Simulation summary

r2SCAN predicts that Ni₂AlO₄ (Fd3̄m) has a tensile strain at maximum stress of 20 % and an ideal strength in ⟨100⟩ tension of 21.4 GPa.